Calculations on WFe2Ni in P4/mmm (+1.6% biaxial strain in the (001) plane) with PBEsol yield a strain component in the direction normal to (001) of -2.114 %.
Calculations on the (100) surface of Nb7Ru in I4/mmm (6.9 Å film) with HSE12s yield a density of states within about 0.2 eV of the Fermi energy of 0.967 states/eV per atom.
With r2SCAN+rVV10, we obtain for a (001) slab of tetragonal PbO a surface IE (semilocal DFT) of 4.28 eV and a surface electron affinity (semilocal DFT) of 2.90 eV.
With HSE06, we obtain for TiVGe in I4/mmm (-0.5% uniaxial strain along [100]) a calculated band gap E$_{g}$ of 0.00 eV.
With r2SCAN+U and HSE06, we obtain for LaFe3(BO3)4 in R32 a centre of the most intense infrared absorption band of 1184 cm-1, an integrated molar absorption coefficient of the strongest IR band of 6023 km/mol, a total infrared absorption intensity of 22968 km/mol and a highest LO frequency of the IR-active modes of 1425 cm-1.
Calculations on a (20$\bar{1}$) slab of ordered AgAlTe$_{0.5}$Se$_{1.5}$ in #5 (Se termination above Al, from the bulk band edges) with HSE06 yield a conduction band minimum below the vacuum level of 4.03 eV.
With PBEsol+DMFT, we obtain for a neutral nickel monovacancy (VNi) (site 2 of 5) in WNi$_{14}$Ga in #123 (cell size N$_{atoms}$ = 32) a max. long-lived d moment (PM state) of 0.369 μ_B and a highest instantaneous on-site magnetic moment of the d electrons of 1.051 μ_B.
Calculations on Hf3TiO8 in C2/m (-2.4% biaxial strain in the (001) plane) with r2SCAN+D3(BJ) yield an atomic volume of 11.7 A^3/atom.